First-principles data

- double perovskite NbAlCa2O6: DFT (LDA) unit cell volume 213.0 Å³, number of atoms in the cell 20
- ScLaOSe2 [#11]: r2SCAN+rVV10 unit cell volume (10 atoms) 224.8 Å³, volume per atom 22.48 Å³
- RbSbSe2 [P21/c]: r2SCAN+rVV10 conventional cell volume 525.6 Å³, number of formula units Z 4
- Sr3ZrHf2O9 [Cmmm]: DFT (r2SCAN) volume of the conventional unit cell (30 atoms) 419.8 Å³
- NbTaCN [#8]: PET-OMAD-S (machine-learned potential) unit-cell volume 87.66 Å³, number of formula units Z 2
- PbAcI [P-3m1]: vdW-DF-cx cell volume V 244.0 Å³, number of atoms in the cell 6, volume per atom 40.67 Å³
- Li2TaNbO6 [R3]: DFT-PBE unit cell volume (hexagonal axes) 326.8 Å³, number of formula units Z 3
- MoP4O12 [#15]: r2SCAN+U volume of the conventional unit cell (Z = 4) 873.1 Å³
- Ba2GeS4 [#40]: DFT (r2SCAN) unit cell volume (Z = 4) 819.9 Å³
- Zn4O3S [#121]: hybrid DFT (HSE06) unit cell volume (16 atoms) 218.7 Å³
- Nb-Ni compound Nb5Ni [#65]: vdW-DF3-opt1 unit-cell volume 197.2 Å³, number of atoms in the cell 12
- cesium copper technetium bromide CsCu2TcBr8 [#12]: r2SCAN+U+rVV10 cell volume 704.9 Å³, number of atoms in the cell 24
- LiAg2NbSe3S [Cm]: optB88-vdW cell volume (Z = 2) 464.5 Å³
- K3OF [#148]: DFT (r2SCAN) unit cell volume (hexagonal axes) 688.2 Å³, number of atoms in the cell 30
- chalcopyrite ZnGeP2: hybrid DFT (HSE06) cell volume V (Z = 4) 322.0 Å³
- Pt-In compound Pt7In [#225]: DFT (LDA) cell volume (32 atoms) 487.6 Å³